crystal; symmetry; system; functional; remark; result
BiNiO3; P-1; -; r²SCAN+U; -; total magnetic moment per atom 0.00 μB per atom
In5GaP6; P3m1, No. 156; -; WC; doubtful: it includes the strain energy of another functional's geometry; formation energy -0.23 eV atom⁻¹
titanium diselenide/molybdenum ditelluride monolayer contact; -; -; r²SCAN+rVV10; -; "unrelaxed work of adhesion 0.331 J m-2; monolayer–substrate separation 3.40 Å; work function Φ of the contact 5.52 eV; sheet-induced vacuum level shift -0.444 eV"
CsLiPtCl6; P312; -; r²SCAN+rVV10 shifted to the HSE06 gap; -; "ordinary refractive index at 589 nm 1.91; real part of the refractive index for E ∥ c at 589 nm 1.88"
ordered Sr1.5Ca1.5Ag2; Amm2, No. 38; -; DFT-r2SCAN; metallic, and in good metals electrons carry most of the heat; "Pugh's ratio B/G 2.39; longitudinal sound velocity vL 3.29 km s⁻¹; transverse sound velocity 1.70 km s⁻¹; average sound velocity 1.91 km s⁻¹; characteristic Debye temperature Θ 179 K; minimum phonon thermal conductivity 0.37 W/mK"
Ba2CuZn; P63/mmc; -; r²SCAN+rVV10; -; "modulus of elasticity in shear 4.5 GPa; Young modulus 12.4 GPa; negative ratio of transverse to axial strain 0.37; density 4.54 g cm⁻³; bulk modulus B 15.0 GPa; universal anisotropy index A^U 1.1"
MnFeCoGa; Pmm2, No. 25; SL with (m, n) = (2, 2); DFT-r2SCAN; -; "density of electronic states g(E) within roughly 0.4 eV on either side of the Fermi level 0.672 states/eV per atom; spin polarization P close to the Fermi level -44.75 %; maximum atom-resolved spin moment 3.601 μ_B"
Ba2SrSc2O6; I4/mmm, No. 139; -; DFT-r2SCAN; -; "u_rms,∥c(O, 298 K) 0.105 Å; √⟨u_⊥c²⟩ of O at 298 K 0.094 Å"